Calculated properties

RuPt2AgRh4 (R-3m) by DFT-PBEsol => unit-cell volume (hexagonal axes, 24 atoms) 348.6 Å³, volume per atom 14.52 Å³
ZnTi2Sn2O7 (C2/c) by r²SCAN+rVV10 => unit-cell volume 751.2 Å³, number of formula units Z 4
In2GaP2Sb (I-4m2) by r²SCAN+rVV10 => unit-cell volume 315.4 Å³, number of formula units Z 2
Al4Te2SeS (P3m1) by DFT (LDA) => unit-cell volume 206.7 Å³, number of atoms in the cell 8, volume per atom 25.84 Å³
LiHgPO4 (P-42_1m) by DFT-r2SCAN => unit-cell volume 171.5 Å³, number of atoms in the cell 14
SrMgS2 (P4/mmm) by DFT-r2SCAN => unit-cell volume 93.09 Å³, number of atoms in the cell 4, volume per atom 23.27 Å³
cerium hexaboride (CeB6) (Pm-3m) by SCAN => unit-cell volume 69.86 Å³, number of formula units Z 1
TiMnRhPb (F-43m) by DFT-r2SCAN => unit-cell volume (16 atoms) 246.3 Å³, volume per atom 15.39 Å³
indium antimonide (InSb) (Pmmn) by MACE-MPA-0 (machine-learned potential) => unit-cell volume (4 atoms) 112.5 Å³
BaCdTiSe4 (I-4) by DFT-r2SCAN => unit-cell volume (Z = 2) 431.8 Å³
CoCuAl4 (R-3m) by DFT-HSE06 => unit-cell volume (hexagonal axes, Z = 3) 276.4 Å³
Sr2HFBr2 (P-4m2) by DFT-PBEsol => unit-cell volume (Z = 1) 126.0 Å³
NaSnP (P6_3mc) by DFT-PBE => unit-cell volume (6 atoms) 157.2 Å³
CaAsH (R3m) by PBEsol+D3(BJ) => unit-cell volume (hexagonal axes, 9 atoms) 156.9 Å³
Ba2TiSnO6 (Amm2) by MACE-MPA-0 (machine-learned potential) => unit-cell volume 281.6 Å³, number of formula units Z 2
CrFe5Ga2 (I4/mmm) by DFT-PBEsol => unit-cell volume 177.2 Å³, number of atoms in the cell 16, volume per atom 11.08 Å³